Formula & Space group & Theory & Remark & Result \\
\hline
Y3Fe2Cd & P4/mmm & PBEsol & another spin order may be lower & net moment 2.53 μB/formula unit \\
KAlSi & P63/mmc & LAK & - & net moment per formula unit 0.00 μB \\
Dy3Mg13 & Im-3m & PBE & 4f moments left out & magnetic moment per formula unit 0.00 μB \\
Ti2Mo3N6 & P63/mcm & r²SCAN & the magnetic order is undecided & net magnetic moment 0.68 μB/formula unit \\
Gd2HfN3 & P-3m1 & r²SCAN & the magnetic order is undecided & total magnetic moment per formula unit 0.00 μ_B \\
FeCo & R-3m & TPSS & - & total magnetic moment per formula unit 4.13 μB \\
NaLiMn2Cl6 & R3 & SCAN & another spin order may be lower & total spin moment per formula unit 10.0 μB \\
Lu6IrO12 & R-3 & PBEsol & other calculations of this phase find no net moment & magnetic moment per formula unit 3.00 μB \\